Simulation summary

Compound	Symmetry	Functional	Remark	Result
Hf2ZrSe3Te3	P31m	rVV10	-	unit cell volume (9 atoms) 257.8 Å³
orthorhombic RuLa₂	Pnma, no. 62	r²SCAN	-	unit cell volume 334.9 Å³; number of formula units Z 4
Sc5InN6	C2/m	PBEsol	-	unit cell volume 274.2 Å³; number of atoms in the cell 24; volume per atom 11.43 Å³
Cr2MnFe	P4/mmm	PET-OMat-S (machine-learned potential)	-	unit cell volume (Z = 1) 45.11 Å³
Rb15Ga(BF4)Br12Cl3	R3m	r2SCAN+rVV10	-	unit cell volume (hexagonal axes) 3763 Å³; number of formula units Z 3; volume per atom 34.84 Å³
rhombohedral WTiC₂	R3̄m, no. 166	r²SCAN	-	unit cell volume (hexagonal axes) 122.3 Å³; number of atoms in the cell 12
monoclinic Na₄H₂O₂BrCl	Pm, no. 6	HSE06	-	unit cell volume 163.0 Å³; number of formula units Z 1
CsCl-type CdY	-	SevenNet-l3i5 (machine-learned potential)	-	unit cell volume (2 atoms) 53.10 Å³
tetragonal MoCa₂O₄	I4/mmm, no. 139	r²SCAN	-	unit cell volume 181.8 Å³; number of atoms in the cell 14; volume per atom 12.99 Å³
monoclinic FeCa₂Ge₂	C2/m, no. 12	r²SCAN	-	unit cell volume (20 atoms) 432.2 Å³
tetragonal AcSbTe	P4/nmm, no. 129	r2SCAN+rVV10	-	unit cell volume (Z = 2) 202.7 Å³; volume per atom 33.78 Å³
trigonal CuLiNaF₆	P3̄1c, no. 163	SevenNet-0 (machine-learned potential)	-	unit cell volume 221.4 Å³; number of atoms in the cell 18
monoclinic In₄Hg₂P₅Se	Cm, no. 8	r2SCAN+rVV10	-	unit cell volume (Z = 2) 620.4 Å³
CoMoCu	P4/nmm	TM	doubtful: the cell isn't fully relaxed	unit cell volume 74.95 Å³; number of atoms in the cell 6; volume per atom 12.49 Å³
Sr8NiSn	C2	r²SCAN	-	unit cell volume 1880 Å³; number of formula units Z 4; volume per atom 47.01 Å³
monoclinic TlAsSe₂	P2₁/c, no. 14	r2SCAN+D3	-	unit cell volume (Z = 16) 1770 Å³
trigonal Sn₄CuNi₂Co	P3m1, no. 156	r²SCAN	-	unit cell volume 138.3 Å³; number of formula units Z 1
tetragonal Y₈Ge₅Sb	I4̄, no. 82	r2SCAN+rVV10	-	unit cell volume (28 atoms) 699.7 Å³
trigonal Pd₂Co₃	P3̄m1, no. 164	EAM (force field)	-	unit cell volume (Z = 2) 128.1 Å³
cubic ordered Li₂BeSn₀.₂₅Ge₀.₇₅	P4̄3m, no. 215	PBEsol	-	unit cell volume (16 atoms) 202.4 Å³
infinite-layer NiLaO₂	-	r2SCAN+U	-	unit cell volume 53.00 Å³; number of atoms in the cell 4; volume per atom 13.25 Å³
monoclinic Pt₂Zr₂HfSe₁₀	C2/m, no. 12	r2SCAN+D3(BJ)	-	unit cell volume (Z = 2) 726.0 Å³
BiMg2AlO6	C2/m	r²SCAN	-	unit cell volume (Z = 2) 226.8 Å³
orthorhombic Co₃Ba₂KO₆	Fmm2, no. 42	PBE+U	-	unit cell volume (Z = 8) 1514 Å³
orthorhombic GaPH₂Br₂	C222₁, no. 20	r²SCAN	-	unit cell volume (Z = 4) 587.5 Å³; volume per atom 24.48 Å³
Li14Si5	R-3m	PBE	-	unit cell volume (hexagonal axes, 57 atoms) 823.6 Å³
Bi4GeS7	P-3m1	r2SCAN+D4	-	unit cell volume 304.1 Å³; number of atoms in the cell 12
AlCu	P21/m	EAM (force field)	doubtful: it relaxed to a cell whose proportions differ from the given one's by over 8%	unit cell volume 56.85 Å³; number of atoms in the cell 4
monoclinic LaBaO₂	C2/m, no. 12	r²SCAN	-	unit cell volume (Z = 12) 1050 Å³
hexagonal NiTlBe₃F₉	P6̄c2, no. 188	PBE+U	-	unit cell volume 384.7 Å³; number of atoms in the cell 28
orthorhombic Y₂S₂Se	Immm, no. 71	PBEsol	-	unit cell volume (10 atoms) 267.2 Å³; volume per atom 26.72 Å³
rhombohedral CoRh	R3̄m, no. 166	CHGNet 0.3.0 (machine-learned potential)	-	unit cell volume (hexagonal axes, 6 atoms) 76.29 Å³